Crystal, Symmetry, Method, Reflectance (450 nm) [%], Reflectance (550 nm) [%], Reflectance (633 nm) [%], Reflectance (650 nm) [%]
Mg2Pd8Zn, P4/mmm, r²SCAN, 57, 58, 58, 58